First-principles data

DD-RSH-CAM gives N vacancy in α-Si3N4 [P31c] (site 2a at 0 0 0.29) a charge-state transition level (2-/3-) referenced to the VBM of 6.05 eV and a charge-state transition level (2-/3-) under the CBM of 1.25 eV. r²SCAN+rVV10 with HSE06 band edges gives a Hg vacancy in mercury cadmium sulfide (Hg3CdS4) [I-42m] (4d site at (0, 0.5, 0.25)) (remark: further charges may be stable) a charge-state transition level (4+/2+) referenced to the VBM of 0.20 eV, a charge-state transition level (4+/2+) under the CBM of 0.62 eV, a charge-state transition level (2+/0) referenced to the VBM of 0.39 eV, a charge-state transition level (2+/0) under the CBM of 0.43 eV, a charge-state transition level (0/2-) referenced to the VBM of 0.61 eV and a charge-state transition level (0/2-) under the CBM of 0.21 eV. DD-RSH-CAM gives a Te vacancy in mercury cadmium telluride (HgCdTe2) [P3m1] (Wyckoff site 1b, x = 1/3, y = 2/3, z = 0.87) (remark: further charges may be stable) a charge-state transition level (2+/0) referenced to the VBM of 0.57 eV and a charge-state transition level (2+/0) under the CBM of 0.29 eV. HSE06 predicts that a H interstitial defect in Zn2Ge2AsP3 [C2] has a charge-state transition level (+/-) referenced to the VBM of 1.15 eV and a charge-state transition level (+/-) under the CBM of 0.64 eV. HSE06 gives Li replacing Zn in cadmium zinc telluride (Cd2ZnTe3) [Cc] an acceptor ionization energy (0/-) of 0.05 eV and a charge-state transition level (0/-) under the CBM of 1.71 eV. HSE06 gives N replacing O paired with Be replacing Ga in monoclinic Ga2O3 (remark: Be_Ga–N_O(+4) has rearranged away from the named sites; Be_Ga–N_O(+4) may not be converged; the host may rearrange around Be_Ga–N_O(+3); the host may rearrange around Be_Ga–N_O(+4)) a charge-state transition level (4+/3+) referenced to the VBM of 1.27 eV and a charge-state transition level (4+/3+) under the CBM of 2.91 eV. DD-RSH-CAM predicts that a N self-interstitial in chalcopyrite BeSiN2 [I-42d] (remark: further charges may be stable) has a charge-state transition level (3+/2+) referenced to the VBM of 0.09 eV, a charge-state transition level (3+/2+) under the CBM of 5.72 eV, a charge-state transition level (2+/+) referenced to the VBM of 1.14 eV, a charge-state transition level (2+/+) under the CBM of 4.67 eV, a charge-state transition level (+/0) referenced to the VBM of 3.10 eV and a donor ionization energy (+/0) of 2.71 eV. r²SCAN with HSE06 band edges gives C on O's site in β-Li3PO4 [Pmn21] (site 4b at 0.21 0.69 0.4) a charge-state transition level (-/2-) referenced to the VBM of 6.41 eV and a charge-state transition level (-/2-) under the CBM of 1.60 eV.